Within PET-MAD-S 1.6 (machine-learned potential), Al3SbAs2 in P3m1 is found to have a unit cell volume of 150.3 Å³ and a number of atoms in the cell of 6.
CsZr12Si12Te8Se4I in Cmmm was studied in r2SCAN+rVV10, where its cell volume (76 atoms) equals 1708 Å³ and its volume per atom equals 22.47 Å³.
Mg4TiN4 in P-43m was studied in PET-OMAD-S (machine-learned potential), where its unit-cell volume equals 111.7 Å³, its number of formula units Z equals 1 and its volume per atom equals 12.41 Å³.
tetragonal sodium niobate in P4/mbm was studied in PBEsol, where its volume of the unit cell (10 atoms) equals 118.6 Å³.
Ni9InSb2 in P-3m1 was studied in BEEF-vdW, where its unit-cell volume (12 atoms) equals 158.0 Å³.
Within LDA, cubic perovskite strontium titanate is found to have a conventional cell volume of 57.61 Å³, a number of atoms in the cell of 5 and a volume per atom of 11.52 Å³.
Within r2SCAN+rVV10, SrTiN2 in P4/nmm is found to have a unit cell volume (8 atoms) of 115.0 Å³ and a volume per atom of 14.37 Å³.
Within r2SCAN, CsNaBa2U2O9 in P-3m1 is found to have a cell volume (Z = 1) of 249.6 Å³.
BeSi2C3 in P63/mmc was studied in r2SCAN, where its cell volume equals 110.5 Å³ and its number of formula units Z equals 2.
Eu2AgTe4 in P-4m2 was studied in r2SCAN+rVV10, where its cell volume equals 207.8 Å³ and its number of atoms in the cell equals 7.
Within LDA, hcp palladium in P6_3/mmc is found to have a unit-cell volume (2 atoms) of 28.33 Å³ and a volume per atom of 14.17 Å³.
Within PBEsol, L1₂-ordered Pt3Ag is found to have a unit cell volume (4 atoms) of 61.20 Å³.
Within rVV10, C8H10ClNO in P-1 is found to have a unit-cell volume of 387.1 Å³ and a number of atoms in the cell of 42.
Within HSE06, KRb3Zn2Se4 in Cm is found to have a unit cell volume (20 atoms) of 642.6 Å³.
Ba2Ag2ZnO2Te2 in I4/mmm was studied in HSE06, where its unit-cell volume equals 400.4 Å³, its number of formula units Z equals 2 and its volume per atom equals 22.24 Å³.
ZnLi in Pm-3m was studied in PET-OMat-S (machine-learned potential), where its conventional cell volume equals 29.39 Å³ and its number of atoms in the cell equals 2.